Compound; Symmetry; Method; Result
Li5Ga2Al3O10; R3m; r2SCAN; "cell volume (hexagonal axes) 502.2 Å³; number of atoms in the cell 60"
PdGa2O3; Pm; r2SCAN; cell volume (78 atoms) 893.9 Å³
Pd3Zn2Al2; R-3m; r2SCAN; cell volume (hexagonal axes, 21 atoms) 318.8 Å³
TbV4Al8; I4/mmm; PBE; "cell volume (Z = 2) 433.2 Å³; volume per atom 16.66 Å³"
Ba8Zn; Fmmm; r2SCAN; "cell volume 2161 Å³; number of atoms in the cell 36; volume per atom 60.04 Å³"
MnRh2Ga2Al2; R-3m; r2SCAN; "cell volume (hexagonal axes) 310.8 Å³; number of atoms in the cell 21; volume per atom 14.80 Å³"
Al3PAs2; Imm2; r2SCAN+D3(BJ); "cell volume 262.1 Å³; number of formula units Z 2"
bismuth; I4/mcm; r2SCAN+rVV10; cell volume (32 atoms) 1023 Å³